{"compound": "HfSnS₂Se₂", "space_group": "#156", "method": "SevenNet-l3i5+D3(BJ) (machine-learned potential)", "volume of the unit cell (6 atoms) [Å³]": 141.4}
{"compound": "HfTiMo6", "space_group": "Cmmm", "method": "DFT-HSE06", "volume of the unit cell (16 atoms) [Å³]": 254.9}
{"compound": "RuIr", "space_group": "#166", "method": "PET-MAD-S 1.6 (machine-learned potential)", "volume of the unit cell (hexagonal axes, Z = 3) [Å³]": 83.42}
{"compound": "ZnHgTe2", "space_group": "P3m1", "method": "WC", "volume of the unit cell (8 atoms) [Å³]": 255.4, "volume per atom [Å³]": 31.92}
{"compound": "GeSi₆C", "space_group": "#156", "method": "DFT-r2SCAN", "volume of the unit cell [Å³]": 143.1, "number of atoms in the cell": 8}
{"compound": "Be₃As₂", "space_group": "#206", "method": "r2SCAN+rVV10", "volume of the unit cell (Z = 16) [Å³]": 1182}
{"compound": "Rb2CdSnCl6", "space_group": "R-3", "method": "DFT-r2SCAN", "volume of the unit cell (hexagonal axes) [Å³]": 912.8, "number of atoms in the cell": 30}
{"compound": "Tl2Np2TiSe6", "space_group": "C2/m", "method": "r2SCAN+rVV10", "volume of the unit cell (22 atoms) [Å³]": 646.8, "volume per atom [Å³]": 29.40}
{"compound": "Al2CO", "space_group": "I-42d", "method": "GAM", "volume of the unit cell (16 atoms) [Å³]": 181.6, "volume per atom [Å³]": 11.35}
{"compound": "Sc₄Mg₃Zn", "space_group": "#123", "method": "DFT-r2SCAN", "volume of the unit cell [Å³]": 176.2, "number of formula units Z": 1, "volume per atom [Å³]": 22.03}
{"compound": "orthorhombic BaSi2", "space_group": "Pnma", "method": "DFT-r2SCAN", "volume of the unit cell [Å³]": 707.8, "number of atoms in the cell": 24}
{"compound": "white tin (Sn)", "method": "GFN1-xTB (tight binding)", "volume of the unit cell (4 atoms) [Å³]": 88.91, "volume per atom [Å³]": 22.23}
{"compound": "InGaSe2", "space_group": "R3m", "method": "AM05", "volume of the unit cell (hexagonal axes) [Å³]": 281.2, "number of formula units Z": 3}
{"compound": "ScAg3Sb2", "space_group": "P-3m1", "method": "r2SCAN+rVV10", "volume of the unit cell (6 atoms) [Å³]": 127.2, "volume per atom [Å³]": 21.20}
{"compound": "CaLa₂InS", "space_group": "#123", "method": "SevenNet-0 (machine-learned potential)", "volume of the unit cell [Å³]": 160.8, "number of formula units Z": 1}
{"compound": "V8Pd", "space_group": "I4/mmm", "method": "r2SCAN+SOC", "volume of the unit cell [Å³]": 240.9, "number of formula units Z": 2}